1. CuMoSe4 in P-1: PET-OMat-S (machine-learned potential) V/N 21.2 A^3/atom